compound  space group  method  CIE L*  a* coordinate in CIELAB color space  colour coordinate b*  chroma in the CIE L*a*b* colour space
Y2NiRh2  Immm  DFT (r2SCAN)  80  -2  2  3